r²SCAN+U predicts that monoclinic KNiGa₂(PO₄)₃·2H₂O in C2/c has a constant-volume heat capacity (Cv, 50 K) of 65 J/(mol K), a constant-volume heat capacity (Cv, 100 K) of 162 J/(mol K), a constant-volume heat capacity (Cv, 200 K) of 295 J/(mol K), a constant-volume heat capacity (Cv, 298 K) of 380 J/(mol K), a constant-volume heat capacity (Cv, 600 K) of 505 J/(mol K) and a constant-volume heat capacity (Cv, 1000 K) of 560 J/(mol K). DFT-r2SCAN gives Ti2Fe3Zn in P63/mmc an energy above the convex hull of 67 meV/atom, a cohesive energy of 4.31 eV per atom, a DOS at the Fermi level of 0.72 per eV per atom, a γ_bare of 10.20 mJ/(mol K²) and a D_calc of 6.78 g/cm^3. DFT-r2SCAN gives monoclinic Au₃GaAl₂ in P2₁/m an energy above the convex hull of 7 meV/atom, a cohesive energy of 3.72 eV per atom, a DOS at the Fermi level of 0.23 per eV per atom, a γ_bare of 3.30 mJ/(mol K²), a D_calc of 11.48 g/cm^3 and a heat of formation with spin-orbit effects included of -0.363 eV per atom. r²SCAN, harmonic predicts that orthorhombic La₂Zn₃Ge₆ in Cmcm has a phonon entropy at 298 K calculated with r2SCAN of 409 J/(mol K), a r2SCAN maximum zone-center phonon frequency without the nonanalytic correction of 246 1/cm, a phonon ω_min (r2SCAN, negative if imaginary, else 0) of 0 1/cm, a lowest zone-centre optical mode frequency calculated with r2SCAN (negative if imaginary) of 60 1/cm, a mean vibrational frequency from the r²SCAN functional of 140 1/cm and a zero-point energy (r2SCAN) of 26.0 meV/atom. DFT-r2SCAN predicts that orthorhombic Gd₃Cu₄Sn₄ in Immm has an energy above the convex hull of 0.0 meV/atom, a cohesive energy of 4.24 eV per atom, a DOS at the Fermi level of 0.21 per eV per atom, a γ_bare of 5.5 mJ/(mol K²), a D_calc of 8.67 g/cm^3 and a heat of formation with spin-orbit effects included of -0.540 eV per atom. DFT-r2SCAN gives orthorhombic IrPtZn₆ in Pmm2 an energy above the convex hull of 14 meV/atom, a cohesive energy of 3.05 eV per atom, a DOS at the Fermi level of 0.29 per eV per atom, a γ_bare of 5.44 mJ/(mol K²), a D_calc of 11.67 g/cm^3 and a heat of formation with spin-orbit effects included of -0.330 eV per atom. PBEsol+DMFT predicts that the (10-10) surface of YPd2Sn in P63/mmc (3.9 Å film) has a Sommerfeld parameter γ of 4.496 mJ/(mol K²). ab initio molecular dynamics (r²SCAN, at a learned potential's melting point) gives orthorhombic Tm₅In₂Bi₂ in Cmce a ΔH_fus (AIMD) of 287.1 kJ/mol, a volume change on melting of 6.7 %, a volume of the solid at the calculated melting point from ab initio molecular dynamics of 29.83 Å³ per atom, a density ρ in the molten state at the predicted melting temperature (ab initio MD) of 8.65 g/cm^3, a mean atomic D_liq at the calculated T_m (ab initio MD) of 1.5 10⁻⁵ cm²/s and a N(E_F) of the liquid at the calculated T_m (AIMD) of 0.76 per eV and atom. DFT-r2SCAN gives Ba2PtSi in P21/m an energy above the convex hull of 71 meV/atom, a cohesive energy of 4.37 eV per atom, a DOS at the Fermi level of 0.46 per eV per atom, a γ_bare of 4.28 mJ/(mol K²), a D_calc of 6.60 g/cm^3 and a heat of formation with spin-orbit effects included of -0.748 eV per atom. r²SCAN+U predicts that monoclinic Yb₂CoIrO₆ in C2/m has an energy above the convex hull of 113 meV/atom, a DOS at the Fermi level of 0.71 per eV per atom, a γ_bare of 16.8 mJ/(mol K²), a D_calc of 9.94 g/cm^3 and a heat of formation with spin-orbit effects included of -2.276 eV per atom. DFT-r2SCAN predicts that AuSn4 with Ni on 2 of 4 Au sites and Sb on 5 of 16 Sn sites (remark: it fails the test of stability) has a relative volume of formation of -2.85 %, a ΔH_f of -0.0539 eV/atom and a ΔE vs. competing phases of 0.073 eV/atom. a learned potential, harmonic, on a structure that the potential relaxed and DFT didn't gives triclinic BaV₂O₂F₈ in P1̄ a MLIP ratio of the top to the bottom of the first phonon gap (1 if gapless) of 1.14, a ZPE (MLIP) of 58.7 meV/atom and a vibrational entropy at 298 K by a learned potential of 358 J/(mol K). r²SCAN+rVV10 gives tetragonal Ba₂AuBi in P4/mmm an energy above the convex hull of 117 meV/atom, a cohesive energy of 3.64 eV per atom, a DOS at the Fermi level of 0.32 per eV per atom, a γ_bare of 3.04 mJ/(mol K²), a D_calc of 7.94 g/cm^3 and a heat of formation with spin-orbit effects included of -0.921 eV per atom. PBEsol+DMFT gives BaSrCu3O5 in Amm2 a Sommerfeld parameter γ of 11.04 mJ/(mol K²). DFT-r2SCAN gives tetragonal SrMgAgGe₂ in I4̄m2 an energy above the convex hull of 0.0 meV/atom, a cohesive energy of 3.31 eV per atom, a DOS at the Fermi level of 0.22 per eV per atom, a γ_bare of 2.55 mJ/(mol K²) and a D_calc of 5.48 g/cm^3. PBEsol+DMFT gives orthorhombic Ru₃Co₃Ni₂ in Pmm2 a Sommerfeld parameter γ of 63.896 mJ/(mol K²).